Calculated properties

DFT-r2SCAN gives CrFeRuAl (Imm2) a distance to the convex hull of 224 meV atom⁻¹, a cohesive energy (E_coh) of 4.64 eV per atom, a DOS(EF) of 1.02 per eV per atom, a bare Sommerfeld coefficient of 9.64 mJ/(mol K²) and a ρ_calc of 7.65 g/cm^3.
DFT-r2SCAN predicts that AgSr5Ba (P21/m) has a distance to the convex hull of 56 meV atom⁻¹, a cohesive energy (E_coh) of 2.02 eV per atom, a DOS(EF) of 0.90 per eV per atom, a bare Sommerfeld coefficient of 14.77 mJ/(mol K²) and a ρ_calc of 3.17 g/cm^3.
DFT-r2SCAN gives SnIrBaGe (P4/nmm) a distance to the convex hull of 96 meV atom⁻¹, a cohesive energy (E_coh) of 4.68 eV per atom, a DOS(EF) of 0.37 per eV per atom, a bare Sommerfeld coefficient of 3.52 mJ/(mol K²), a ρ_calc of 7.99 g/cm^3 and a ΔEf with SOC of -0.588 eV per atom.
DFT-r2SCAN predicts that Sc3RuPt2 (P4/mmm) has a distance to the convex hull of 7 meV atom⁻¹, a cohesive energy (E_coh) of 6.08 eV per atom, a DOS(EF) of 0.33 per eV per atom, a bare Sommerfeld coefficient of 4.68 mJ/(mol K²), a ρ_calc of 10.12 g/cm^3 and a ΔEf with SOC of -1.110 eV per atom.
DFT-r2SCAN gives BeEu3O5 (Pnma) a distance to the convex hull of 0.0 meV atom⁻¹, a cohesive energy (E_coh) of 5.91 eV per atom, a DOS(EF) of 1.23 per eV per atom, a bare Sommerfeld coefficient of 26.01 mJ/(mol K²) and a ρ_calc of 8.24 g/cm^3.
DFT-r2SCAN predicts that GaAgCu (C2/m) has a distance to the convex hull of 56 meV atom⁻¹, a cohesive energy (E_coh) of 3.22 eV per atom, a DOS(EF) of 0.24 per eV per atom, a bare Sommerfeld coefficient of 1.68 mJ/(mol K²) and a ρ_calc of 8.88 g/cm^3.
DFT-r2SCAN gives PdTa3 (Cmmm) a distance to the convex hull of 47 meV atom⁻¹, a cohesive energy (E_coh) of 7.15 eV per atom, a DOS(EF) of 0.92 per eV per atom, a bare Sommerfeld coefficient of 8.64 mJ/(mol K²), a ρ_calc of 15.77 g/cm^3 and a ΔEf with SOC of -0.156 eV per atom.
DFT-r2SCAN gives SnIr5Sc2Si2 (P4/mbm) a distance to the convex hull of 23 meV atom⁻¹, a cohesive energy (E_coh) of 6.52 eV per atom, a DOS(EF) of 0.26 per eV per atom, a bare Sommerfeld coefficient of 6.1 mJ/(mol K²), a ρ_calc of 12.94 g/cm^3 and a ΔEf with SOC of -0.869 eV per atom.
DFT-r2SCAN gives Ni4ScCa (F-43m) a distance to the convex hull of 44 meV atom⁻¹, a cohesive energy (E_coh) of 4.38 eV per atom, a DOS(EF) of 1.01 per eV per atom, a bare Sommerfeld coefficient of 14.22 mJ/(mol K²) and a ρ_calc of 6.26 g/cm^3.
DFT-r2SCAN predicts that Pt7Sr3B2 (R-3m) has a distance to the convex hull of 0.0 meV atom⁻¹, a cohesive energy (E_coh) of 5.65 eV per atom, a DOS(EF) of 0.18 per eV per atom, a bare Sommerfeld coefficient of 5.0 mJ/(mol K²), a ρ_calc of 13.11 g/cm^3 and a ΔEf with SOC of -0.825 eV per atom.
r2SCAN+rVV10 gives La5GeBi2 (Pnma) a distance to the convex hull of 0.0 meV atom⁻¹, a cohesive energy (E_coh) of 4.78 eV per atom, a DOS(EF) of 0.62 per eV per atom, a bare Sommerfeld coefficient of 11.76 mJ/(mol K²), a ρ_calc of 7.51 g/cm^3 and a ΔEf with SOC of -0.982 eV per atom.
DFT-r2SCAN gives GaRh2YGd (Imm2) a distance to the convex hull of 0.0 meV atom⁻¹, a cohesive energy (E_coh) of 5.26 eV per atom, a DOS(EF) of 0.48 per eV per atom, a bare Sommerfeld coefficient of 5.65 mJ/(mol K²) and a ρ_calc of 8.62 g/cm^3.
DFT-r2SCAN gives Ni5Sc4Y (P4/mmm) a distance to the convex hull of 19 meV atom⁻¹, a cohesive energy (E_coh) of 4.78 eV per atom, a DOS(EF) of 0.58 per eV per atom, a bare Sommerfeld coefficient of 13.6 mJ/(mol K²) and a ρ_calc of 5.75 g/cm^3.
DFT-r2SCAN gives Ni15InAl4 (P4/mmm) a distance to the convex hull of 19 meV atom⁻¹, a cohesive energy (E_coh) of 4.67 eV per atom, a DOS(EF) of 0.54 per eV per atom, a bare Sommerfeld coefficient of 25.6 mJ/(mol K²) and a ρ_calc of 8.11 g/cm^3.
DFT-r2SCAN predicts that TaRu3P2 (Pmc21) has a distance to the convex hull of 13 meV atom⁻¹, a cohesive energy (E_coh) of 6.26 eV per atom, a DOS(EF) of 0.54 per eV per atom, a bare Sommerfeld coefficient of 7.62 mJ/(mol K²), a ρ_calc of 11.12 g/cm^3 and a ΔEf with SOC of -0.649 eV per atom.
DFT-r2SCAN predicts that AgPd2B (R-3m) has a distance to the convex hull of 60 meV atom⁻¹, a cohesive energy (E_coh) of 4.46 eV per atom, a DOS(EF) of 0.22 per eV per atom, a bare Sommerfeld coefficient of 2.12 mJ/(mol K²) and a ρ_calc of 9.79 g/cm^3.
r2SCAN+rVV10 predicts that HfBiSe (P3m1) has a distance to the convex hull of 97 meV atom⁻¹, a cohesive energy (E_coh) of 4.80 eV per atom, a DOS(EF) of 0.43 per eV per atom, a bare Sommerfeld coefficient of 3.06 mJ/(mol K²), a ρ_calc of 9.61 g/cm^3 and a ΔEf with SOC of -0.823 eV per atom.
DFT-r2SCAN predicts that La2RuPt3Al4 (P-4m2) has a distance to the convex hull of 28 meV atom⁻¹, a cohesive energy (E_coh) of 5.64 eV per atom, a DOS(EF) of 0.58 per eV per atom, a bare Sommerfeld coefficient of 13.6 mJ/(mol K²), a ρ_calc of 9.24 g/cm^3 and a ΔEf with SOC of -1.076 eV per atom.
DFT-r2SCAN predicts that Sn7Pd2Sr3 (Cmmm) has a distance to the convex hull of 34 meV atom⁻¹, a cohesive energy (E_coh) of 3.64 eV per atom, a DOS(EF) of 0.45 per eV per atom, a bare Sommerfeld coefficient of 12.8 mJ/(mol K²), a ρ_calc of 6.68 g/cm^3 and a ΔEf with SOC of -0.600 eV per atom.
DFT-r2SCAN gives Mg6AgGa5 (Cmmm) a distance to the convex hull of 49 meV atom⁻¹, a cohesive energy (E_coh) of 2.41 eV per atom, a DOS(EF) of 0.31 per eV per atom, a bare Sommerfeld coefficient of 8.8 mJ/(mol K²) and a ρ_calc of 4.54 g/cm^3.
DFT-r2SCAN predicts that Y2CoRuGa (Imm2) has a distance to the convex hull of 50 meV atom⁻¹, a cohesive energy (E_coh) of 4.83 eV per atom, a DOS(EF) of 0.64 per eV per atom, a bare Sommerfeld coefficient of 7.55 mJ/(mol K²) and a ρ_calc of 6.95 g/cm^3.
DFT-r2SCAN gives Ba5CaGa4 (C2/m) a distance to the convex hull of 57 meV atom⁻¹, a cohesive energy (E_coh) of 2.72 eV per atom, a DOS(EF) of 0.28 per eV per atom, a bare Sommerfeld coefficient of 6.6 mJ/(mol K²) and a ρ_calc of 4.11 g/cm^3.
DFT-r2SCAN gives Sn3AgLa3 (C2/m) a distance to the convex hull of 27 meV atom⁻¹, a cohesive energy (E_coh) of 4.30 eV per atom, a DOS(EF) of 0.46 per eV per atom, a bare Sommerfeld coefficient of 7.63 mJ/(mol K²), a ρ_calc of 7.02 g/cm^3 and a ΔEf with SOC of -0.811 eV per atom.
DFT-r2SCAN predicts that NiLa2GeN (P21/m) has a distance to the convex hull of 52 meV atom⁻¹, a cohesive energy (E_coh) of 5.26 eV per atom, a DOS(EF) of 0.46 per eV per atom, a bare Sommerfeld coefficient of 5.40 mJ/(mol K²) and a ρ_calc of 6.72 g/cm^3.
DFT-r2SCAN gives Ca3Co4Si4 (I-43m) a distance to the convex hull of 8 meV atom⁻¹, a cohesive energy (E_coh) of 4.49 eV per atom, a DOS(EF) of 0.64 per eV per atom, a bare Sommerfeld coefficient of 16.7 mJ/(mol K²) and a ρ_calc of 4.37 g/cm^3.
DFT-r2SCAN gives PtCo2V2 (P4/mbm) a distance to the convex hull of 84 meV atom⁻¹, a cohesive energy (E_coh) of 5.14 eV per atom, a DOS(EF) of 0.40 per eV per atom, a bare Sommerfeld coefficient of 4.70 mJ/(mol K²), a ρ_calc of 11.26 g/cm^3 and a ΔEf with SOC of -0.249 eV per atom.
DFT-r2SCAN predicts that CaAg2F5 (Pbcn) has a distance to the convex hull of 125 meV atom⁻¹, a cohesive energy (E_coh) of 3.79 eV per atom, a DOS(EF) of 0.13 per eV per atom, a bare Sommerfeld coefficient of 2.40 mJ/(mol K²) and a ρ_calc of 4.69 g/cm^3.
DFT-r2SCAN gives AuV6Si (Pm-3) a distance to the convex hull of 32 meV atom⁻¹, a cohesive energy (E_coh) of 4.80 eV per atom, a DOS(EF) of 0.84 per eV per atom, a bare Sommerfeld coefficient of 15.76 mJ/(mol K²), a ρ_calc of 8.13 g/cm^3 and a ΔEf with SOC of -0.305 eV per atom.
DFT-r2SCAN predicts that NiCoZr4 (I422) has a distance to the convex hull of 32 meV atom⁻¹, a cohesive energy (E_coh) of 5.58 eV per atom, a DOS(EF) of 1.02 per eV per atom, a bare Sommerfeld coefficient of 14.46 mJ/(mol K²) and a ρ_calc of 7.33 g/cm^3.
DFT-r2SCAN predicts that Ta4W3Rh (Pmmm) has a distance to the convex hull of 20 meV atom⁻¹, a cohesive energy (E_coh) of 7.86 eV per atom, a DOS(EF) of 0.55 per eV per atom, a bare Sommerfeld coefficient of 10.32 mJ/(mol K²), a ρ_calc of 17.26 g/cm^3 and a ΔEf with SOC of -0.216 eV per atom.
DFT-r2SCAN predicts that In4Ti5 (I4/mmm) has a distance to the convex hull of 76 meV atom⁻¹, a cohesive energy (E_coh) of 3.84 eV per atom, a DOS(EF) of 0.55 per eV per atom, a bare Sommerfeld coefficient of 11.61 mJ/(mol K²) and a ρ_calc of 6.76 g/cm^3.
Measurements on SrAg (orthorhombic, Pnma) find a density of 5.13 g/cm³ (X-ray diffraction). DFT-r2SCAN gives SrAg (Cmcm) a distance to the convex hull of 0.0 meV atom⁻¹, a cohesive energy (E_coh) of 2.62 eV per atom, a DOS(EF) of 0.61 per eV per atom, a bare Sommerfeld coefficient of 2.88 mJ/(mol K²) and a ρ_calc of 5.13 g/cm^3.